crystal  symmetry  functional  colour CIELAB (L*)  colour CIELAB (a*)  colour CIELAB (b*)  colour CIELAB (C*)
Sc3Ir4Zn  P4/mmm  DFT (r2SCAN)  76  4  12  12
NaSnSb  #186  r2SCAN+rVV10  74  0.00  -4  4
BaZn$_2$Si$_2$  #139  DFT (r2SCAN)  77  0.00  -3  3
BaTl$_4$  #12  DFT (r2SCAN)  85  0.00  -1  1
W$_2$FePt  #139  DFT (r2SCAN)  82  2  1  3
Mg$_2$Au$_4$AlSn  #166  DFT (r2SCAN)  91  0.00  1  1
Sc$_5$Ru$_4$Zn  #123  DFT (r2SCAN)  71  -4  1  4
BaSn3  R-3m  DFT (r2SCAN)  83  -1  -1  2
Sc$_2$Rh  #140  DFT (r2SCAN)  74  2  7  8
Sc4Rh2PdAg  R-3m  DFT (r2SCAN)  72  8  17  19
Ba$_3$Au$_4$Al$_2$  #12  DFT (r2SCAN)  76  1  6  6
HfNb$_5$C$_4$  #12  DFT (r2SCAN)  76  1  4  4
Ta$_5$Cr$_4$Mn  #123  DFT (r2SCAN)  78  0.00  -2  2
Pd$_8$As$_2$P  #12  DFT (r2SCAN)  78  2  7  7
Zr$_2$Co$_3$Si$_4$  #64  DFT (r2SCAN)  73  -1  2  2
Sr$_4$CaGe$_3$  #140  DFT (r2SCAN)  75  -7  -2  7
Fe$_2$Ni  #164  DFT (r2SCAN)  82  -3  5  5
Y$_3$Pd$_4$In$_4$  #71  DFT (r2SCAN)  77  2  -4  4
La2YRhAl3Si2  Amm2  DFT (r2SCAN)  77  0.00  3  3
Ca$_2$Pd$_3$PtAs$_4$  #115  DFT (r2SCAN)  78  3  24  24
La$_5$YP$_6$  #12  r2SCAN+rVV10  63  3  1  3
La4SbPSe2  P2/m  r2SCAN+rVV10  59  -6  -2  6
ZnZr4S8  R-3m  DFT (r2SCAN)  61  -6  -11  13
Fe$_3$Ni$_4$  #139  DFT (r2SCAN)  83  0.00  4  4
AgAu4Zn2Si  R-3m  DFT (r2SCAN)  90  0.00  2  2
Pd$_{15}$AlSn$_4$  #123  DFT (r2SCAN)  85  -1  3  3
Zr8Sb  I4/mmm  DFT (r2SCAN)  80  1  3  3
La2YRh4Sn3  P-4m2  DFT (r2SCAN)  76  -1  -1  2
Ni$_9$RuAl$_2$  #123  DFT (r2SCAN)  86  0.00  4  4
ordered Zr$_{0.5}$Ti$_{0.5}$V$_2$  #119  DFT (r2SCAN)  83  -1  0.00  1
La2PdSi2  C2/m  DFT (r2SCAN)  74  1  3  3
UNi2In  Fm-3m  DFT (r2SCAN)  78  -5  6  8